DFT results

FeNi4Zn3 (P4/mmm) by r²SCAN => lattice constant a 2.671 Å, lattice constant c 12.95 Å
ordered AgAlTe0.5Se1.5 (C2) by r2SCAN and r2SCAN+rVV10 (remark: signs depend on the cell's orientation) => Pockels coefficient (r32) 2.44 pm/V, Pockels coefficient (r43) 2.28 pm/V, Pockels coefficient (r52) 1.66 pm/V, Pockels coefficient (r63) 1.59 pm/V, Pockels coefficient (r12) -1.43 pm/V, Pockels coefficient (r41) 1.42 pm/V
ordered In0.5GaAl0.5O3 (P1) by PBE0 => volume 10.3 Å³/atom
film of CaBi2 on SiGe(100) by r²SCAN => interface energy 0.21 J/m²